Calculated properties

formula, symmetry, functional, remark, result
MgB2C2, "Pnnm, no. 58", r²SCAN, -, unit cell volume 91.72 Å³; number of atoms in the cell 10
Cu3TeS3Cl, "R3m, no. 160", GGA-PBE, -, unit cell volume (hexagonal axes) 495.0 Å³; number of formula units Z 3
calcite (calcium carbonate), -, HSE06, -, "unit cell volume (hexagonal axes, Z = 6) 371.7 Å³; volume per atom 12.39 Å³"
SrZnGa3, I4mm, r²SCAN, -, unit cell volume 204.1 Å³; number of formula units Z 2
YPdGa, "Pnma, no. 62", r²SCAN, -, unit cell volume (Z = 4) 235.3 Å³
CsVF4, "P4/mmm, no. 123", r2SCAN+U+rVV10, -, unit cell volume 99.90 Å³; number of formula units Z 1
tungsten mononitride (WN), "C2/m, no. 12", PET-OMAD-S (machine-learned potential), doubtful, unit cell volume (Z = 4) 92.39 Å³; volume per atom 11.55 Å³
CsKS2, "Imm2, no. 44", MACE-MPA-0 (machine-learned potential), doubtful: it relaxed to a cell whose proportions differ from the given one's by over 8%, unit cell volume (8 atoms) 315.0 Å³